Fm-3m Rh(110) on Pnnm InS(100) by r2SCAN+rVV10 → minimum distance across the interface d_min 2.30 angstrom, interface dipole potential step ΔV -1.54 eV
P41212 SiO2(100) on P42/mnm SnO2(110), fit 2 by r2SCAN+rVV10 → minimum distance across the interface d_min 1.66 angstrom
Nb₂Se(001) deposited on SiO₂(100) (P4₁2₁2) by r2SCAN+rVV10 → minimum distance across the interface d_min 2.04 angstrom
ZrN(100) deposited on MnO(100) by r2SCAN+rVV10 → minimum distance across the interface d_min 2.19 angstrom, interface dipole potential step ΔV -0.14 eV
SiO₂(110) (I4̄2d) deposited on Sb₂Te₂Se(0001) by r2SCAN+rVV10 → minimum distance across the interface d_min 2.59 angstrom
YGe(010) deposited on LaYO₃(100) by r2SCAN+rVV10 → minimum distance across the interface d_min 2.18 angstrom, interface dipole potential step ΔV 0.20 eV
I4/mcm Cr5B3(001) on Fm-3m LiBr(100) by r2SCAN+rVV10 → minimum distance across the interface d_min 2.69 angstrom, interface dipole potential step ΔV 1.77 eV
Sn(100) deposited on Bi₂O₂Se(101) by r2SCAN+rVV10 → minimum distance across the interface d_min 2.15 angstrom
La₂Si₂O₇(001) deposited on GeSe(100) by r2SCAN+rVV10 → minimum distance across the interface d_min 1.89 angstrom
Fm-3m TaN(100) on R-3m Bi2Te3(0001) by r2SCAN+rVV10 → minimum distance across the interface d_min 2.99 angstrom
Pm-3m LaPd3(110) on Ama2 Sr2GeSe4(100), fit 2 by r2SCAN+rVV10 → minimum distance across the interface d_min 2.45 angstrom, interface dipole potential step ΔV -0.112 eV
Al(100) deposited on LaLuO₃(100) by r2SCAN+rVV10 → minimum distance across the interface d_min 1.79 angstrom, interface dipole potential step ΔV 1.59 eV
Pn-3m Cu2O(110) on P21/c As2Se3(010) by r2SCAN+rVV10 → minimum distance across the interface d_min 2.28 angstrom, interface dipole potential step ΔV 0.10 eV
P63/mmc Hf3Al3C5(0001) on Pbcm PbO(100) by r2SCAN+rVV10 → minimum distance across the interface d_min 2.95 angstrom, interface dipole potential step ΔV 1.32 eV
TiAl(001) deposited on RuSe₂(100) by r2SCAN+rVV10 → minimum distance across the interface d_min 2.37 angstrom, interface dipole potential step ΔV 0.15 eV
Ni₃N(112̄1) deposited on InSbS₃(001) by r2SCAN+rVV10 → minimum distance across the interface d_min 2.11 angstrom, interface dipole potential step ΔV 0.351 eV
trigonal GeO₂(101̄0) deposited on LaInO₃(110) by r2SCAN+rVV10 → minimum distance across the interface d_min 1.75 angstrom
Al(100) deposited on monoclinic ZrO₂(110), fit 2 by r2SCAN+rVV10 → minimum distance across the interface d_min 1.81 angstrom, interface dipole potential step ΔV 1.68 eV
Ag₃Sn(001) deposited on BaTe₃(101) by r2SCAN+rVV10 → minimum distance across the interface d_min 2.72 angstrom, interface dipole potential step ΔV 0.32 eV
Nb₅B₆(010) deposited on PbSe(110) by r2SCAN+rVV10 → minimum distance across the interface d_min 2.66 angstrom
TiW(111) [bcc (111)] deposited on InS(010) by r2SCAN+rVV10 → minimum distance across the interface d_min 2.33 angstrom, interface dipole potential step ΔV -2.23 eV
Fm-3m Co2MnGe(110) on Pnma LaInO3(100) by r2SCAN+rVV10 → minimum distance across the interface d_min 1.94 angstrom, interface dipole potential step ΔV 1.12 eV
Pnma Pt3Ge2(100) on Fm-3m Co2MnSi(111) by r2SCAN+rVV10 → minimum distance across the interface d_min 2.52 angstrom
Hf₃AlN(001) deposited on Ca₃GeO(110) by r2SCAN+rVV10 → minimum distance across the interface d_min 1.97 angstrom, interface dipole potential step ΔV 0.93 eV